Calculated properties

r²SCAN+U gives Li2CuVO4 (I-42m) a volume of the conventional unit cell (16 atoms) of 171.7 Å³. PET-OMat-S (machine-learned potential) predicts that Pd2In3 intermetallic (P-3m1) has a conventional cell volume of 104.1 Å³ and a number of formula units Z of 1.